Q: What does DFT-r2SCAN give for Au$_2$Ni$_3$Hf (Cc, No. 9) (spin polarization neglected)?
A: The crystal density is 14.62 g cm⁻³, the cohesive energy is 4.87 eV per atom and the DOS at the Fermi level is 0.511 per eV per atom.

Q: What does PBEsol with the coupling to phonons give for PbTh (Fm$\bar{3}$m, No. 225)?
A: The Sommerfeld constant γ is 1.63 mJ/(mol K²).

Q: What does DFT-r2SCAN give for BeSiO$_3$ (Cc, No. 9) (spin polarization neglected)?
A: The crystal density is 2.39 g cm⁻³ and the cohesive energy is 6.30 eV per atom.

Q: What does DFT-r2SCAN give for InFeZnO$_4$ (R3m, No. 160)?
A: The magnetic moment per atom is 0.00 Bohr magnetons per atom.

Task: estimate the Stillinger-Weber (force field) result for ordered Zn$_{0.25}$Hg$_{0.75}$Te (P$\bar{4}$3m, No. 215).
Answer: cell volume per atom 32.3 Å^3/atom

Task: estimate the DFT (LDA) result for V$_2$CS (P6$_3$/mmc, No. 194).
Answer: inverse absorption coefficient α⁻¹ at 30.4 nm from time-dependent density functional theory 18.7 nm, inverse absorption coefficient α⁻¹ at 58.4 nm from time-dependent density functional theory 6.6 nm, 30.4 nm reflectivity calculated with time-dependent DFT 0.47 % and 58.4 nm reflectivity calculated with time-dependent DFT 35.9 %

Q: What does r2SCAN+rVV10 give for GeIBr (F-43m)?
A: The maximum eigenvalue of the hole effective-mass tensor is 2.127 m_0, the splitting between the top two valence bands at the VBM is 0.29 eV and the limited electron density-of-states effective mass is 1.98 m_0.

Task: estimate the DFT-r2SCAN result for Ru$_2$RaB$_2$ (I4/mmm, No. 139).
Answer: magnetic moment per atom 0.00 Bohr magnetons per atom

Q: What does DFT (LDA) give for an atomically thin sheet of MgGeSi$_2$O$_6$ (R3, No. 146) (2L)?
A: The energy of cleavage is 0.37 J m⁻².

Task: estimate the r2SCAN with spin-orbit coupling, self-consistent result for Fe$_3$MnTa$_4$ (P4/mmm, No. 123).
Answer: self-consistent r2SCAN magnetocrystalline anisotropy constant K 0.67 MJ/m³ and MAE per magnetic atom (r2SCAN, self-consistent) 0.160 meV

Q: What does DFT-r2SCAN give for MgSr$_2$Si$_2$ (P4/mbm, No. 127)?
A: The largest atomic magnetic moment is 0.06 Bohr magnetons, the magnetization is 0.05 T and the magnitude of the spin polarization at the Fermi level is 16 %.

Q: What does DFT-PBE give for a (111) slab of rock-salt PaN?
A: The surface energy per unit area is 2.10 J m⁻².

Experimentally, ZnS (phase not stated) has a surface ionisation energy of 7.6 eV.
Q: What does DFT-PBEsol give for the (001) surface of ZnS (P42/mnm) (7.6 Å film)?
A: The surface IP is 6.16 eV.

Q: What does DFT-r2SCAN give for PdLu$_2$N$_2$ (I4/mmm, No. 139)?
A: The cell volume per atom is 14.0 Å^3/atom.

Q: What does DFT-PBE give for Mn$_2$La$_3$I (P$\bar{6}$2m, No. 189)?
A: The crystal density is 5.74 g cm⁻³, the energy relative to the most stable decomposition products is 524 meV atom⁻¹, the cohesive energy is 3.48 eV per atom and the DOS at the Fermi level is 1.52 per eV per atom.

Q: What does DFT-PBE give for Mg$_2$CaN$_2$ (P$\bar{3}$m1, No. 164)?
A: The orientationally averaged effective hole mass (harmonic average) is 0.476 m_0.

Task: estimate the r2SCAN+rVV10 result for GaSrGeH (P3m1, No. 156).
Answer: crystal density 5.08 g cm⁻³ and cohesive energy 3.45 eV per atom

Q: What does r2SCAN+rVV10 give for CuCa$_2$Cl$_5$ (C2/m, No. 12)?
A: The crystal density is 2.44 g cm⁻³ and the cohesive energy is 4.07 eV per atom.

When SnS (Pnma) is measured, the formation enthalpy is -105 kJ/mol.
Task: estimate the HSE06+D3 result for SnS (Pnma, No. 62).
Answer: ΔE$_f$ -0.54 eV per atom

Task: estimate the EAM (force field) result for Mo$_2$TiTa (Fm$\bar{3}$m, No. 225) (remark: without LO-TO splitting).
Answer: top zone-centre optical mode 243 1/cm

Q: What does r2SCAN+rVV10 give for Zr$_3$N$_2$I$_4$ (P3m1, No. 156)?
A: The computed E$_g$ is 0.00 eV.

Task: estimate the DFT-r2SCAN result for L12 YPt3 (Pm-3m) (-1% biaxial strain in the (001) plane).
Answer: frequency of the lowest Γ-point optical mode (negative values denote imaginary frequencies) 118.5 1/cm

Task: estimate the DFT-PBEsol result for ordered Cd$_{0.5}$Zn$_{0.5}$Te (R3m, No. 160).
Answer: polycrystalline shear modulus in the Voigt-Reuss-Hill approximation 17.88 GPa, Hill-averaged Young's modulus 47.35 GPa, elastic constant C$_{11}$ 71.18 GPa, elastic constant C$_{12}$ 31.74 GPa and elastic constant C$_{13}$ 29.40 GPa

Q: What does DFT-HSE06 give for Al$_2$HgS$_4$ (Fd$\bar{3}$m, No. 227)?
A: The computed E$_g$ is 2.38 eV.